{"formula": "NbVWMo3", "sg": "P21/m", "xc": "r2SCAN meta-GGA", "ε2 at 3 eV excluding the intraband (Drude) term": 20, "ε2 at 5 eV excluding the intraband (Drude) term": 19}
{"formula": "Zr2VMn3", "sg": "P63/mmc", "xc": "r2SCAN meta-GGA", "ε2 at 0.5 eV excluding the intraband (Drude) term": 80, "ε2 at 0.75 eV excluding the intraband (Drude) term": 41, "ε2 at 1 eV excluding the intraband (Drude) term": 32, "ε2 at 1.25 eV excluding the intraband (Drude) term": 31, "ε2 at 1.5 eV excluding the intraband (Drude) term": 26, "ε2 at 2 eV excluding the intraband (Drude) term": 24}
{"formula": "Y3Ru2Al9", "sg": "Immm", "xc": "r2SCAN meta-GGA", "ε2 at 0.5 eV excluding the intraband (Drude) term": 53, "ε2 at 0.75 eV excluding the intraband (Drude) term": 34, "ε2 at 1 eV excluding the intraband (Drude) term": 37, "ε2 at 1.25 eV excluding the intraband (Drude) term": 29, "ε2 at 1.5 eV excluding the intraband (Drude) term": 28, "ε2 at 2 eV excluding the intraband (Drude) term": 21}
{"formula": "Y3ZnC", "sg": "Pm-3m", "xc": "r2SCAN meta-GGA", "ε2 at 3 eV excluding the intraband (Drude) term": 12, "ε2 at 5 eV excluding the intraband (Drude) term": 5.7}
{"formula": "Zr2FeCo3", "sg": "R-3m", "xc": "r2SCAN meta-GGA", "ε2 at 0.5 eV excluding the intraband (Drude) term": 62, "ε2 at 0.75 eV excluding the intraband (Drude) term": 47, "ε2 at 1 eV excluding the intraband (Drude) term": 42, "ε2 at 1.25 eV excluding the intraband (Drude) term": 38, "ε2 at 1.5 eV excluding the intraband (Drude) term": 39, "ε2 at 2 eV excluding the intraband (Drude) term": 28}
{"formula": "ScPt9Sn2", "sg": "P4/mmm", "xc": "r2SCAN meta-GGA", "ε2 at 0.5 eV excluding the intraband (Drude) term": 18, "ε2 at 0.75 eV excluding the intraband (Drude) term": 24, "ε2 at 1 eV excluding the intraband (Drude) term": 29, "ε2 at 1.25 eV excluding the intraband (Drude) term": 43, "ε2 at 1.5 eV excluding the intraband (Drude) term": 34, "ε2 at 2 eV excluding the intraband (Drude) term": 37}
{"formula": "Ti2RhAl", "sg": "F-43m", "xc": "r2SCAN meta-GGA", "ε2 at 0.5 eV excluding the intraband (Drude) term": 27, "ε2 at 0.75 eV excluding the intraband (Drude) term": 2.6, "ε2 at 1 eV excluding the intraband (Drude) term": 4.7, "ε2 at 1.25 eV excluding the intraband (Drude) term": 17, "ε2 at 1.5 eV excluding the intraband (Drude) term": 27, "ε2 at 2 eV excluding the intraband (Drude) term": 42}
{"formula": "Zr4InSnN2", "sg": "P-6m2", "xc": "r2SCAN meta-GGA", "ε2 at 3 eV excluding the intraband (Drude) term": 13, "ε2 at 5 eV excluding the intraband (Drude) term": 8.6}
{"formula": "YO", "sg": "Fddd", "xc": "r2SCAN meta-GGA", "ε2 at 3 eV excluding the intraband (Drude) term": 2.8, "ε2 at 5 eV excluding the intraband (Drude) term": 1.5}
{"formula": "Mg2NiRuAs2", "sg": "Ibam", "xc": "r2SCAN meta-GGA", "ε2 at 3 eV excluding the intraband (Drude) term": 11, "ε2 at 5 eV excluding the intraband (Drude) term": 8.9}
{"formula": "Mg8Rh2Cu", "sg": "C2/m", "xc": "r2SCAN meta-GGA", "ε2 at 3 eV excluding the intraband (Drude) term": 9.5, "ε2 at 5 eV excluding the intraband (Drude) term": 3.7}
{"formula": "Sc4BS3", "sg": "Cmmm", "xc": "r2SCAN meta-GGA", "ε2 at 0.5 eV excluding the intraband (Drude) term": 5.3, "ε2 at 0.75 eV excluding the intraband (Drude) term": 4.7, "ε2 at 1 eV excluding the intraband (Drude) term": 7.6, "ε2 at 1.25 eV excluding the intraband (Drude) term": 13, "ε2 at 1.5 eV excluding the intraband (Drude) term": 13, "ε2 at 2 eV excluding the intraband (Drude) term": 8.8}
{"formula": "Ba4Ge2Bi5", "sg": "P2/m", "xc": "r2SCAN+rVV10", "ε2 at 0.5 eV excluding the intraband (Drude) term": 52, "ε2 at 0.75 eV excluding the intraband (Drude) term": 27, "ε2 at 1 eV excluding the intraband (Drude) term": 19, "ε2 at 1.25 eV excluding the intraband (Drude) term": 18, "ε2 at 1.5 eV excluding the intraband (Drude) term": 13, "ε2 at 2 eV excluding the intraband (Drude) term": 13}
{"formula": "thiospinel CuIr2S4", "sg": "Fd-3m", "xc": "r2SCAN meta-GGA", "ε2 at 0.5 eV excluding the intraband (Drude) term": 30, "ε2 at 0.75 eV excluding the intraband (Drude) term": 12, "ε2 at 1 eV excluding the intraband (Drude) term": 2.0, "ε2 at 1.25 eV excluding the intraband (Drude) term": 1.9, "ε2 at 1.5 eV excluding the intraband (Drude) term": 3.6, "ε2 at 2 eV excluding the intraband (Drude) term": 5.2}
{"formula": "MgSn", "sg": "C2/m", "xc": "r2SCAN meta-GGA", "ε2 at 0.5 eV excluding the intraband (Drude) term": 43, "ε2 at 0.75 eV excluding the intraband (Drude) term": 36, "ε2 at 1 eV excluding the intraband (Drude) term": 24, "ε2 at 1.25 eV excluding the intraband (Drude) term": 24, "ε2 at 1.5 eV excluding the intraband (Drude) term": 23, "ε2 at 2 eV excluding the intraband (Drude) term": 26}
{"formula": "NbNiCuZn", "sg": "F-43m", "xc": "r2SCAN meta-GGA", "ε2 at 0.5 eV excluding the intraband (Drude) term": 17, "ε2 at 0.75 eV excluding the intraband (Drude) term": 64, "ε2 at 1 eV excluding the intraband (Drude) term": 45, "ε2 at 1.25 eV excluding the intraband (Drude) term": 33, "ε2 at 1.5 eV excluding the intraband (Drude) term": 24, "ε2 at 2 eV excluding the intraband (Drude) term": 25}
{"formula": "Hf6AgAs2", "sg": "P-62m", "xc": "r2SCAN meta-GGA", "ε2 at 3 eV excluding the intraband (Drude) term": 14, "ε2 at 5 eV excluding the intraband (Drude) term": 12}
{"formula": "Sc2PdZn", "sg": "Fm-3m", "xc": "r2SCAN meta-GGA", "ε2 at 0.5 eV excluding the intraband (Drude) term": 88, "ε2 at 0.75 eV excluding the intraband (Drude) term": 19, "ε2 at 1 eV excluding the intraband (Drude) term": 8.0, "ε2 at 1.25 eV excluding the intraband (Drude) term": 5.5, "ε2 at 1.5 eV excluding the intraband (Drude) term": 6.8, "ε2 at 2 eV excluding the intraband (Drude) term": 5.8}
{"formula": "Ca3AuIn3Sn2", "sg": "P-62m", "xc": "r2SCAN meta-GGA", "ε2 at 3 eV excluding the intraband (Drude) term": 14, "ε2 at 5 eV excluding the intraband (Drude) term": 4.6}
{"formula": "LaMg2Zn", "sg": "Cmcm", "xc": "r2SCAN meta-GGA", "ε2 at 0.5 eV excluding the intraband (Drude) term": 46, "ε2 at 0.75 eV excluding the intraband (Drude) term": 44, "ε2 at 1 eV excluding the intraband (Drude) term": 44, "ε2 at 1.25 eV excluding the intraband (Drude) term": 43, "ε2 at 1.5 eV excluding the intraband (Drude) term": 40, "ε2 at 2 eV excluding the intraband (Drude) term": 24}
{"formula": "ScTiNiIr", "sg": "F-43m", "xc": "r2SCAN meta-GGA", "ε2 at 3 eV excluding the intraband (Drude) term": 14, "ε2 at 5 eV excluding the intraband (Drude) term": 14}
{"formula": "Ca2Pd3GaSi4", "sg": "P-4m2", "xc": "r2SCAN meta-GGA", "ε2 at 3 eV excluding the intraband (Drude) term": 9.7, "ε2 at 5 eV excluding the intraband (Drude) term": 7.1}
{"formula": "Pd3AuSn6", "sg": "R-3m", "xc": "r2SCAN meta-GGA", "ε2 at 3 eV excluding the intraband (Drude) term": 10, "ε2 at 5 eV excluding the intraband (Drude) term": 6.1}
{"formula": "Ni8PdP2", "sg": "P-1", "xc": "r2SCAN meta-GGA", "ε2 at 3 eV excluding the intraband (Drude) term": 11, "ε2 at 5 eV excluding the intraband (Drude) term": 7.2}